Calculated properties

Crystal, Symmetry, Case, Method, Result
BaCu2GeS4, P3121, at 2 GPa, DFT (r2SCAN), lowest optical phonon frequency at Γ (imaginary shown as negative) 48.94 cm⁻¹; direction-averaged optical dielectric constant 7.043; directionally averaged long-wavelength refractive index 2.654
In3 Nb12 Si1, No. 47, -, DFT (r2SCAN), n(Nb 4d) per atom summed over filled states 4.3; occupied Nb 4d band centre relative to E_F -1.81 eV; n(In 5s) per atom summed over filled states 1.0; occupied In 5s band centre relative to E_F -6.52 eV; n(In 5p) per atom summed over filled states 2.3; occupied In 5p band centre relative to E_F -2.57 eV
KLiPbSe2, C2/m, -, r2SCAN+rVV10, absolute value of the nuclear quadrupole coupling constant of lithium 0.044 MHz; highest Li NQR frequency 0.023 MHz; principal EFG component V_zz at the Pb site -21.8 ×10²¹ V/m²; EFG asymmetry parameter η at the Pb site 0.07
Fe0.75Sn0.25Pt3, Pm-3m, random alloy, DFT (r2SCAN), mean separation between nearest-neighbor iron and platinum atoms 2.76 angstrom; mean separation between nearest-neighbor tin and platinum atoms 2.82 angstrom
Bi1 O6 Sr2 Tl1, No. 12, -, DFT (r2SCAN), formation energy per atom -1.85 eV atom⁻¹
CoMnWO6, P-31c, -, hybrid DFT (HSE06), "theoretical smallest direct band-gap energy E_g,dir 2.93 eV; theoretical band-gap energy (incl. SOC) 2.78 eV"
AlPSe3S, P1, -, r2SCAN+rVV10, elastic tensor component C45 -0.9 GPa; elastic tensor component C46 -0.3 GPa; elastic tensor component C56 -1.6 GPa
Al2 Ba1 O6 Zr1, No. 148, -, SevenNet-l3i5+D3(BJ) (machine-learned potential), elastic constant C44 24.72 GPa; VRH Poisson's ratio 0.300; longitudinal sound velocity v_l (polycrystalline) 6.303 km/s; S-wave velocity of the polycrystalline material 3.369 km/s; elastic Debye temperature θ_D 457.6 K